formula & space group & method & energy of formation [eV per atom] & experiment \\
\hline
beta-silver molybdate & - & GGA-PBE & -1.17 & formation enthalpy -840.6 kJ/mol, or -1.245 eV/atom (298.15 K) \\
TlSbS2 & C2/c & r2SCAN+rVV10 & -0.40 & - \\
CaLaIn2 & I4/mmm & GGA-PBE & -0.51 & - \\
YSeI & Pmmn & HSE06+D3 & -1.93 & - \\
Ba3Pd2Ag4Ge6 & I4/mmm & r²SCAN & -0.47 & - \\
Sr2PtSiC6 & P-6m2 & GGA-PBEsol & -0.39 & - \\
BaMgGe & P4/nmm & r2SCAN+rVV10 & -0.66 & - \\
Cs6O2Te & P-31m & r2SCAN+rVV10 & -1.20 & - \\